Simulation summary

crystal; system; method; remark; result
amorphous Y2O3; C on O's site; HSE06 hybrid DFT; "this method failed its lab check; a learned potential made the glass"; "standard deviation of the thermodynamic transition level ε(+2/+1) with respect to the VBM, over sites 0.34 eV; standard deviation of the thermodynamic transition level ε(+1/0) with respect to the VBM, over sites 0.42 eV; standard deviation of the thermodynamic transition level ε(0/-1) with respect to the VBM, over sites 0.22 eV; standard deviation of the thermodynamic transition level ε(-1/-2) with respect to the VBM, over sites 0.21 eV; standard deviation of the thermodynamic transition level ε(+2/0) with respect to the VBM, over sites 0.33 eV; standard deviation of the thermodynamic transition level ε(+1/-1) with respect to the VBM, over sites 0.18 eV"
glassy Zr18.18Al18.18O63.64 (at.%); tungsten incorporated on the zirconium site (W_Zr); HSE06 hybrid DFT; "this method failed its lab check; a learned potential made the glass"; "standard deviation of the thermodynamic transition level ε(+2/+1) with respect to the VBM, over sites 0.10 eV; standard deviation of the thermodynamic transition level ε(+1/0) with respect to the VBM, over sites 0.27 eV; standard deviation of the thermodynamic transition level ε(0/-1) with respect to the VBM, over sites 0.51 eV"
glassy Al42.86N14.29O42.86 (at.%); electrons trapped by the film itself; HSE06 hybrid DFT; "this method failed its lab check in oxides; a learned potential made the glass; often metastable"; "standard deviation of the thermodynamic transition level ε(0/-1) with respect to the VBM, over sites 0.33 eV; standard deviation of the thermodynamic transition level ε(0/-2) with respect to the VBM, over sites 0.21 eV"
glassy Zr33.33O66.67 (at.%); titanium at an interstitial site (Ti_i); HSE06 hybrid DFT; "this method failed its lab check; a learned potential made the glass; the carrier often lies away from the defect"; standard deviation of the thermodynamic transition level ε(+2/0) with respect to the VBM, over sites 0.21 eV
glassy In40O60 (at.%); palladium incorporated on the indium site (Pd_In); HSE06 hybrid DFT; "this method failed its lab check; a learned potential made the glass; only 2 of 6 sites gave a value"; standard deviation of the thermodynamic transition level ε(-2/-3) with respect to the VBM, over sites 0.15 eV